Calculated properties

r2SCAN+rVV10 with HSE06 band edges gives the hydrogen interstitial (H_i) in BaSe3 in P-42_1m (at the chemical potential limit most favorable to the defect) (remark: further charges may be stable) a ΔE_f(q = +1) with the Fermi energy at the VBM of 0.60 eV, a ΔE_f(q = 0) with the Fermi energy at the VBM of 1.67 eV and a ΔE_f(q = -1) with the Fermi energy at the VBM of 2.62 eV.
r2SCAN with HSE06 band edges predicts that interstitial As in PbAs2O6 in P-31m (in the growth that favours it most) has a ΔE_f(q = +3) with the Fermi energy at the VBM of -0.37 eV, a ΔE_f(q = +2) with the Fermi energy at the VBM of 1.21 eV, a ΔE_f(q = +1) with the Fermi energy at the VBM of 2.58 eV, a ΔE_f(q = 0) with the Fermi energy at the VBM of 4.86 eV and a ΔE_f(q = -1) with the Fermi energy at the VBM of 7.68 eV.
r2SCAN+rVV10 with HSE06 band edges predicts that As vacancy in As2Se2S in C2/m (site 4i at 0.11 0 0.42, in the growth that favours it most) (remark: further charges may be stable) has a ΔE_f(q = +1) with the Fermi energy at the VBM of 0.19 eV, a ΔE_f(q = 0) with the Fermi energy at the VBM of 0.98 eV, a ΔE_f(q = -1) with the Fermi energy at the VBM of 1.14 eV and a ΔE_f(q = -3) with the Fermi energy at the VBM of 1.91 eV.
r2SCAN with HSE06 band edges predicts that the hydrogen interstitial (H_i) in Heusler Fe2TiSi (at the chemical potential limit most favorable to the defect) has a ΔE_f(q = +1) with the Fermi energy at the VBM of 1.09 eV and a ΔE_f(q = 0) with the Fermi energy at the VBM of 3.02 eV.
r2SCAN with HSE06 band edges gives a nitrogen interstitial (N_i) in sinoite (Si2ON2) (at the chemical potential limit most favorable to the defect) a ΔE_f(q = +1) with the Fermi energy at the VBM of 4.45 eV, a ΔE_f(q = 0) with the Fermi energy at the VBM of 5.46 eV, a ΔE_f(q = -1) with the Fermi energy at the VBM of 8.81 eV and a ΔE_f(q = -2) with the Fermi energy at the VBM of 13.38 eV.
r2SCAN+rVV10 with HSE06 band edges gives interstitial H in Cd2TeSe in P-4m2 (in the growth that favours it most) a ΔE_f(q = +1) with the Fermi energy at the VBM of 0.76 eV and a ΔE_f(q = -1) with the Fermi energy at the VBM of 3.17 eV.
r2SCAN with HSE06 band edges predicts that the hydrogen interstitial (H_i) in beta-Sr2SiO4 (at the chemical potential limit most favorable to the defect) has a ΔE_f(q = +1) with the Fermi energy at the VBM of -2.02 eV and a ΔE_f(q = -1) with the Fermi energy at the VBM of 6.41 eV.
r2SCAN+rVV10 with HSE06 band edges gives iron at the germanium position (Fe_Ge) in SnGeS3 in P2_1/c (at the chemical potential limit most favorable to the defect) (remark: further charges may be stable) a ΔE_f(q = -1) with the Fermi energy at the VBM of 1.36 eV and a ΔE_f(q = -2) with the Fermi energy at the VBM of 2.49 eV.
r2SCAN with HSE06 band edges gives lithium at the calcium position (Li_Ca) in Ca2BiVO6 in Cmc2_1 (at the chemical potential limit most favorable to the defect) (remark: further charges may be stable) a ΔE_f(q = +1) with the Fermi energy at the VBM of 1.28 eV and a ΔE_f(q = -1) with the Fermi energy at the VBM of 2.34 eV.
r2SCAN with HSE06 band edges gives antisite gallium on the indium sublattice (Ga_In) in In3GaO6 in Ia-3 (at the chemical potential limit most favorable to the defect) (remark: further charges may be stable) a ΔE_f(q = +2) with the Fermi energy at the VBM of -0.86 eV and a ΔE_f(q = 0) with the Fermi energy at the VBM of 0.31 eV.
r2SCAN with HSE06 band edges predicts that Co on Ca's site in SrCaO2 in I41/amd (in the growth that favours it most) has a ΔE_f(q = +3) with the Fermi energy at the VBM of -1.96 eV, a ΔE_f(q = +2) with the Fermi energy at the VBM of -1.84 eV, a ΔE_f(q = +1) with the Fermi energy at the VBM of -1.05 eV, a ΔE_f(q = 0) with the Fermi energy at the VBM of 0.95 eV, a ΔE_f(q = -1) with the Fermi energy at the VBM of 4.46 eV and a ΔE_f(q = -2) with the Fermi energy at the VBM of 9.43 eV.
r2SCAN with HSE06 band edges gives the sodium interstitial (Na_i) in rutile SnO2 in P4_2/mnm (at the chemical potential limit most favorable to the defect) a ΔE_f(q = +1) with the Fermi energy at the VBM of -0.66 eV and a ΔE_f(q = 0) with the Fermi energy at the VBM of 2.16 eV.
r2SCAN with HSE06 band edges gives N vacancy in Al5C3N in P63/mmc (in the growth that favours it most) (remark: further charges may be stable) a ΔE_f(q = +1) with the Fermi energy at the VBM of -0.34 eV and a ΔE_f(q = 0) with the Fermi energy at the VBM of 1.96 eV.
r2SCAN with HSE06 band edges predicts that fluorine at the oxygen position (F_O) in ilmenite-type MgGeO3 in R-3 (at the chemical potential limit most favorable to the defect) (remark: further charges may be stable) has a ΔE_f(q = +1) with the Fermi energy at the VBM of -2.59 eV and a ΔE_f(q = -1) with the Fermi energy at the VBM of 8.09 eV.
r2SCAN with HSE06 band edges predicts that an oxygen interstitial (O_i) in TlCd(NO2)3 in R3 (assuming phase equilibrium with the bulk decomposition products) has a ΔE_f(q = +1) with the Fermi energy at the VBM of 1.98 eV, a ΔE_f(q = 0) with the Fermi energy at the VBM of 2.18 eV, a ΔE_f(q = -1) with the Fermi energy at the VBM of 3.41 eV and a ΔE_f(q = -2) with the Fermi energy at the VBM of 6.66 eV.
r2SCAN with HSE06 band edges predicts that Se on As's site in Ba3As2P4O16 in C2/c (in the growth that favours it most) (remark: further charges may be stable) has a ΔE_f(q = +1) with the Fermi energy at the VBM of -1.05 eV, a ΔE_f(q = 0) with the Fermi energy at the VBM of 1.61 eV and a ΔE_f(q = -1) with the Fermi energy at the VBM of 4.23 eV.
r2SCAN with HSE06 band edges predicts that a missing oxygen atom (v_O) in RbLiMoO4 in Cc (4a site (0.12, 0.06, 0.78), most favorable growth conditions for the defect) has a ΔE_f(q = +2) with the Fermi energy at the VBM of -4.27 eV, a ΔE_f(q = +1) with the Fermi energy at the VBM of -0.99 eV, a ΔE_f(q = 0) with the Fermi energy at the VBM of 2.04 eV and a ΔE_f(q = -1) with the Fermi energy at the VBM of 7.94 eV.
r2SCAN with HSE06 band edges predicts that the hydrogen interstitial (H_i) in russellite Bi2WO6 (at the chemical potential limit most favorable to the defect) has a ΔE_f(q = +1) with the Fermi energy at the VBM of -1.77 eV and a ΔE_f(q = -1) with the Fermi energy at the VBM of 4.51 eV.
r2SCAN with HSE06 band edges predicts that carbon at the oxygen position (C_O) in Pb3GeO5 in P2_1 (2a site (0.2, 0.54, 0.4), most favorable growth conditions for the defect) has a ΔE_f(q = +2) with the Fermi energy at the VBM of 1.17 eV, a ΔE_f(q = +1) with the Fermi energy at the VBM of 2.85 eV, a ΔE_f(q = -1) with the Fermi energy at the VBM of 6.18 eV and a ΔE_f(q = -2) with the Fermi energy at the VBM of 8.31 eV.
r2SCAN with HSE06 band edges gives interstitial H in NaAgZnF4 in Imma (in the growth that favours it most) a ΔE_f(q = +1) with the Fermi energy at the VBM of -0.34 eV, a ΔE_f(q = 0) with the Fermi energy at the VBM of 2.37 eV and a ΔE_f(q = -1) with the Fermi energy at the VBM of 5.22 eV.
r2SCAN with HSE06 band edges gives antisite aluminum on the phosphorus sublattice (Al_P) in zinc-blende AlP in F-43m (at the chemical potential limit most favorable to the defect) (remark: further charges may be stable) a ΔE_f(q = -2) with the Fermi energy at the VBM of 7.36 eV.
r2SCAN with HSE06 band edges predicts that antisite gallium on the lanthanum sublattice (Ga_La) in La3GaO6 in Cmc2_1 (8b site (0.19, 0.39, 0.04), under growth conditions most favorable to the defect) (remark: further charges may be stable) has a ΔE_f(q = 0) with the Fermi energy at the VBM of 2.02 eV, a ΔE_f(q = -1) with the Fermi energy at the VBM of 5.97 eV and a ΔE_f(q = -2) with the Fermi energy at the VBM of 9.73 eV.
r2SCAN with HSE06 band edges gives a nitrogen interstitial (N_i) in Sr2PO3N in Pnma (at the chemical potential limit most favorable to the defect) a ΔE_f(q = +3) with the Fermi energy at the VBM of 1.50 eV, a ΔE_f(q = +2) with the Fermi energy at the VBM of 1.31 eV, a ΔE_f(q = 0) with the Fermi energy at the VBM of 3.92 eV, a ΔE_f(q = -1) with the Fermi energy at the VBM of 6.76 eV and a ΔE_f(q = -2) with the Fermi energy at the VBM of 10.82 eV.
r2SCAN with HSE06 band edges gives magnesium at the indium position (Mg_In) in InGaN2 in Pmc2_1 (assuming phase equilibrium with the bulk decomposition products) a ΔE_f(q = 0) with the Fermi energy at the VBM of 1.71 eV and a ΔE_f(q = -1) with the Fermi energy at the VBM of 1.76 eV.
r2SCAN+rVV10 with HSE06 band edges gives fluorine at the sulfur position (F_S) in 2H-MoS2 in P6_3/mmc (at the chemical potential limit most favorable to the defect) a ΔE_f(q = +1) with the Fermi energy at the VBM of 0.67 eV, a ΔE_f(q = 0) with the Fermi energy at the VBM of 1.40 eV and a ΔE_f(q = -1) with the Fermi energy at the VBM of 2.77 eV.
r2SCAN with HSE06 band edges predicts that terbium at the calcium position (Tb_Ca) in scheelite-type CaMoO4 in I4_1/a (at the chemical potential limit most favorable to the defect) (remark: further charges may be stable) has a ΔE_f(q = +1) with the Fermi energy at the VBM of -3.72 eV and a ΔE_f(q = 0) with the Fermi energy at the VBM of 0.05 eV.
r2SCAN+rVV10 with HSE06 band edges gives the hydrogen interstitial (H_i) in MgHgSn2As4 in I-4 (at the chemical potential limit most favorable to the defect) a ΔE_f(q = +1) with the Fermi energy at the VBM of 0.72 eV and a ΔE_f(q = 0) with the Fermi energy at the VBM of 1.17 eV.
r2SCAN+rVV10 with HSE06 band edges gives Te vacancy in InGa2Te3 in C2/m (site 4i at 0.47 0 0.68, in the growth that favours it most) a ΔE_f(q = +2) with the Fermi energy at the VBM of 1.34 eV, a ΔE_f(q = 0) with the Fermi energy at the VBM of 1.28 eV, a ΔE_f(q = -1) with the Fermi energy at the VBM of 2.34 eV and a ΔE_f(q = -2) with the Fermi energy at the VBM of 3.57 eV.
r2SCAN with HSE06 band edges gives lanthanum at the calcium position (La_Ca) in CaTa2O(P4O13)(P2O7) in C2/m (at the chemical potential limit most favorable to the defect) (remark: further charges may be stable) a ΔE_f(q = +1) with the Fermi energy at the VBM of -3.17 eV.
r2SCAN with HSE06 band edges gives F on Se's site in SrCuSbOSe2 in P21/m (site 2e at 0.58 0.25 0.71, in the growth that favours it most) a ΔE_f(q = +1) with the Fermi energy at the VBM of 0.77 eV, a ΔE_f(q = 0) with the Fermi energy at the VBM of 1.92 eV, a ΔE_f(q = -1) with the Fermi energy at the VBM of 2.85 eV, a ΔE_f(q = -2) with the Fermi energy at the VBM of 4.54 eV and a ΔE_f(q = -3) with the Fermi energy at the VBM of 6.31 eV.
r2SCAN with HSE06 band edges gives promethium at the gallium position (Pm_Ga) in Ga27As26N in P1 (1a site (0.7, 0.38, 0.38), most favorable growth conditions for the defect) a ΔE_f(q = 0) with the Fermi energy at the VBM of 1.31 eV.
r2SCAN+rVV10 with HSE06 band edges gives tantalum at the molybdenum position (Ta_Mo) in MoO3-II in P2_1/m (assuming phase equilibrium with the bulk decomposition products) (remark: further charges may be stable) a ΔE_f(q = +2) with the Fermi energy at the VBM of -0.27 eV, a ΔE_f(q = +1) with the Fermi energy at the VBM of 1.08 eV, a ΔE_f(q = 0) with the Fermi energy at the VBM of 2.24 eV and a ΔE_f(q = -1) with the Fermi energy at the VBM of 3.66 eV.